DFT results

When Hf5Rh2In4 intermetallic (Pbam, #55) is calculated with r²SCAN, the net magnetic moment is 0.00 μB/formula unit.

We ran GGA-PBEsol on Ti6Nb3FeCo2 (Cmmm) (remark: another spin order may be lower) and found that its net magnetic moment is 1.03 μB/formula unit.

When Ga1 N3 Si1 Zn1 (Cc, #9) is calculated with HSE, the net magnetic moment is 0.00 μB/formula unit.

When Er2RhGa3 intermetallic (Cm, #8) is calculated with r²SCAN+rVV10 (remark: 4f moments left out), the net magnetic moment is 0.00 μB/formula unit.

We ran r²SCAN+rVV10 on the neodymium bromide NdBr3 (R-3, #148) (remark: 4f moments left out) and found that its net magnetic moment is 0.00 μB/formula unit.

When the calcium manganese aluminum oxide CaMnAl2O6 (R-3m, #166) is calculated with r²SCAN+U (remark: the magnetic order is undecided), the net magnetic moment is 3.04 μB/formula unit.

When B1 Ga1 H4 (R3m, #160) is calculated with r²SCAN, the net magnetic moment is 0.00 μB/formula unit.

When MnFePtNi5 intermetallic (Amm2, #38) is calculated with HSEsol (remark: another spin order may be lower), the net magnetic moment is 11.50 μB/formula unit.